We ran N12 on monoclinic CdHgSeTe in #6 and found that its volume of the conventional unit cell is 255.9 Å³ and its number of formula units Z is 2.
When tetragonal BaFe₂As₂ in #139 is calculated with PBE (remark: doubtful), the volume of the conventional unit cell is 197.7 Å³ and the number of formula units Z is 2.
When K2Li4AsP in Pmm2 is calculated with r²SCAN, the volume of the conventional unit cell (8 atoms) is 179.8 Å³.
When MnP-type PdSi in Pnma is calculated with PBE, the volume of the conventional unit cell is 120.4 Å³, the number of atoms in the cell is 8 and the volume per atom is 15.05 Å³.
We ran PBEsol on Zr2C in R-3m and found that its volume of the conventional unit cell (hexagonal axes, Z = 3) is 151.0 Å³.
When σ-Ta₂Al in #136 is calculated with EAM (force field), the volume of the conventional unit cell (Z = 10) is 544.3 Å³ and the volume per atom is 18.14 Å³.
We ran r2SCAN+rVV10 on GaCr8Te16 in P3m1 and found that its volume of the conventional unit cell is 669.2 Å³, its number of formula units Z is 1 and its volume per atom is 26.77 Å³.
When cubic AlIn₃N₄ in #221 is calculated with PBEsol, the volume of the conventional unit cell (8 atoms) is 93.56 Å³.
We ran GFN1-xTB (tight binding) on orthorhombic NbW₃S₈ in #44 and found that its volume of the conventional unit cell is 405.2 Å³ and its number of formula units Z is 2.
When NaLaVO4 in P4/nmm is calculated with r2SCAN+U, the volume of the conventional unit cell (14 atoms) is 189.0 Å³.
We ran MACE-MPA-0+D3(BJ) (machine-learned potential) on BaBrI in F-43m and found that its volume of the conventional unit cell is 507.6 Å³, its number of atoms in the cell is 12 and its volume per atom is 42.30 Å³.
When hexagonal Sr₃BN₃ in #176 is calculated with HSE06, the volume of the conventional unit cell (14 atoms) is 240.9 Å³ and the volume per atom is 17.21 Å³.
We ran SevenNet-l3i5 (machine-learned potential) on monoclinic Pd₃PtGe₂Si₂ in #6 and found that its volume of the conventional unit cell is 128.0 Å³, its number of formula units Z is 1 and its volume per atom is 16.00 Å³.
When Mn5FeGe2 in Amm2 is calculated with SevenNet-0 (machine-learned potential), the volume of the conventional unit cell (16 atoms) is 190.4 Å³.
We ran r²SCAN on hexagonal Cs₂KCd₃ in #194 and found that its volume of the conventional unit cell is 552.5 Å³ and its number of formula units Z is 2.
When hexagonal NbIr₃ in #194 is calculated with mBEEF, the volume of the conventional unit cell is 114.3 Å³ and the number of atoms in the cell is 8.
We ran r²SCAN on B2 MgPd and found that its volume of the conventional unit cell (Z = 1) is 31.37 Å³.
We ran PBEsol on orthorhombic Nb₄CoNi₅Al₂ in #38 and found that its volume of the conventional unit cell (Z = 2) is 313.5 Å³ and its volume per atom is 13.06 Å³.
We ran r²SCAN on monoclinic Zr₄Ta₂Ge₃C₃ in #15 and found that its volume of the conventional unit cell is 749.3 Å³, its number of atoms in the cell is 48 and its volume per atom is 15.61 Å³.
We ran r2SCAN+rVV10 on Sr2PrInSe5 in Cmc21 and found that its volume of the conventional unit cell is 1018 Å³ and its number of formula units Z is 4.
When cubic MoMn₂ in #227 is calculated with r²SCAN, the volume of the conventional unit cell (24 atoms) is 328.6 Å³.
We ran MACE-MPA-0 (machine-learned potential) on monoclinic ScIn₃Ga₄O₁₂ in #12 and found that its volume of the conventional unit cell (Z = 2) is 474.0 Å³.
When orthorhombic La₂ZnNiS₅ in #62 is calculated with r2SCAN+rVV10, the volume of the conventional unit cell is 780.1 Å³ and the number of atoms in the cell is 36.
When tetragonal ZrCuGe₂ in #129 is calculated with PBEsol, the volume of the conventional unit cell is 128.7 Å³ and the number of atoms in the cell is 8.
When TiNi in P4/nmm is calculated with PET-OMat-S (machine-learned potential), the volume of the conventional unit cell is 54.32 Å³, the number of formula units Z is 2 and the volume per atom is 13.58 Å³.
We ran MACE-MPA-0 (machine-learned potential) on tetragonal VNiGa₂ in #123 and found that its volume of the conventional unit cell is 53.13 Å³, its number of formula units Z is 1 and its volume per atom is 13.28 Å³.
We ran r²SCAN on monoclinic ZrB₈ in #12 and found that its volume of the conventional unit cell is 1189 Å³, its number of atoms in the cell is 144 and its volume per atom is 8.260 Å³.
When tetragonal Na₂MgSnSe₄ in #121 is calculated with PBEsol, the volume of the conventional unit cell (16 atoms) is 386.7 Å³ and the volume per atom is 24.17 Å³.
When monoclinic La₂CoMnO₆ in #14 is calculated with r²SCAN, the volume of the conventional unit cell (20 atoms) is 234.3 Å³.
We ran SCAN on tetragonal PbSn₄Se₅ in #139 and found that its volume of the conventional unit cell is 550.1 Å³ and its number of formula units Z is 2.
When NaBiW2O8 in I-4 is calculated with HSE06, the volume of the conventional unit cell (Z = 2) is 320.9 Å³ and the volume per atom is 13.37 Å³.
We ran r²SCAN on Dy2CuGe4O12 in P-1 and found that its volume of the conventional unit cell is 250.4 Å³ and its number of formula units Z is 1.